Formula, Symmetry, Case, Method, Calculated band gap [eV]
SrB₂MnO₆, "R3̄, rhombohedral", up-up-down spin configuration, HSE06 hybrid DFT, 3.79
Rb₃Cd₂SbO₆, "C2/m, monoclinic", -, HSE06 hybrid DFT, 3.24